First-principles data

At the r²SCAN+rVV10 level, monoclinic Zn2PdBr6 (zinc palladium bromide) (C2, #5) shows a unit cell volume of 515.9 Å³, a number of atoms in the cell of 18 and a volume per atom of 28.66 Å³. According to r2SCAN, B2 ZrRu (Pm-3m, #221) has a unit cell volume (2 atoms) of 34.68 Å³. At the PET-OMat-S (machine-learned potential) level, Ti2NbN3 (P-3m1) shows a unit cell volume (Z = 1) of 60.46 Å³. At the HSE06 level, MgAl2B6 (P6/mmm) shows a unit cell volume (Z = 1) of 78.09 Å³. At the r²SCAN+rVV10 level, rhombohedral KSn2SbTe (R3m, #160) shows a unit cell volume (hexagonal axes) of 504.3 Å³ and a number of formula units Z of 3. At the r2SCAN level, orthorhombic CsRuIr3As4 (cesium ruthenium iridium arsenide) (Pma2, #28) shows a unit cell volume of 492.5 Å³ and a number of atoms in the cell of 18. According to r2SCAN, cubic IrCu intermetallic (Fd-3m, #227) has a unit cell volume of 419.2 Å³, a number of atoms in the cell of 32 and a volume per atom of 13.10 Å³. At the r2SCAN level, monoclinic ScAlN2 (scandium aluminum nitride) (C2/m, #12) shows a unit cell volume of 238.6 Å³ and a number of formula units Z of 6. At the WC level, rock-salt NbC (Fm-3m, #225) shows a unit cell volume of 88.60 Å³, a number of formula units Z of 4 and a volume per atom of 11.08 Å³. At the SCAN level, hemimorphite (Zn4Si2O7(OH)2·H2O) shows a unit cell volume (40 atoms) of 456.0 Å³. At the OFR2 level, SrCuSi3 (I4mm) shows a unit cell volume (Z = 2) of 177.4 Å³. At the r2SCAN level, cubic Ru2VGe (ruthenium vanadium germanide) (Fm-3m, #225) shows a unit cell volume of 214.1 Å³ and a number of atoms in the cell of 16. At the PBEsol level, trigonal BaSr2Fe2SnO9 (P-3m1, #164) shows a unit cell volume (Z = 1) of 180.9 Å³. According to PBEsol, BaPbZr2O6 (Amm2) has a unit cell volume (20 atoms) of 291.3 Å³. At the SevenNet-0 (machine-learned potential) level, tetragonal Cs3SO4F (I4/mcm, #140) shows a unit cell volume of 804.4 Å³ and a number of formula units Z of 4. According to PBEsol, orthorhombic NbB2 (niobium boride) (Cmmm, #65) has a unit cell volume (6 atoms) of 54.44 Å³.